Calculated properties

V3Cr3B8 (Pmm2, No. 25) was studied in r²SCAN, where its electrons per atom (filled shells, V 3d) equals 3.9, its band centre from the Fermi level (filled shells, V 3d) equals -3.15 eV, its electrons per atom (filled shells, Cr 3d) equals 5.1, its band centre from the Fermi level (filled shells, Cr 3d) equals -2.75 eV, its electrons per atom (filled shells, B 2p) equals 2.6 and its band centre from the Fermi level (filled shells, B 2p) equals -5.60 eV.
Within r²SCAN, SmZnTl (P63/mmc) is found to have an electrons per atom (filled shells, Sm 5d) of 2.3, a band centre from the Fermi level (filled shells, Sm 5d) of -1.96 eV, an electrons per atom (filled shells, Zn 3d) of 10, a band centre from the Fermi level (filled shells, Zn 3d) of -7.45 eV, an electrons per atom (filled shells, Tl 6s) of 1.4 and a band centre from the Fermi level (filled shells, Tl 6s) of -7.21 eV.
Within r²SCAN, Y6Ag16Al7 (Fm-3m, No. 225) is found to have an electrons per atom (filled shells, Y 4d) of 2.1, a band centre from the Fermi level (filled shells, Y 4d) of -1.97 eV, an electrons per atom (filled shells, Ag 4d) of 9.8, a band centre from the Fermi level (filled shells, Ag 4d) of -5.34 eV, an electrons per atom (filled shells, Al 3p) of 2.8 and a band centre from the Fermi level (filled shells, Al 3p) of -2.79 eV.
Pb9As4S15 (R3m, No. 160) was studied in r²SCAN+rVV10, where its electrons per atom (filled shells, Pb 6s) equals 1.9, its band centre from the valence band top (filled shells, Pb 6s) equals -6.84 eV, its electrons per atom (filled shells, Pb 6p) equals 1.5, its electrons per atom (filled shells, As 4s) equals 1.8, its band centre from the valence band top (filled shells, As 4s) equals -10.49 eV and its electrons per atom (filled shells, As 4p) equals 2.8.